Simulation summary

Calculations on As2 Au1 Sr1 in Cmcm with r2SCAN yield an average partial charge on strontium by Bader partitioning of 1.47 e, an average partial charge on gold by Bader partitioning of -0.54 e and an average partial charge on arsenic by Bader partitioning of -0.47 e.
With r2SCAN, we obtain for Mn2 Ta1 Ti3 in P4/mmm an average partial charge on titanium by Bader partitioning of 1.08 e, an average partial charge on tantalum by Bader partitioning of -0.75 e and an average partial charge on manganese by Bader partitioning of -1.25 e.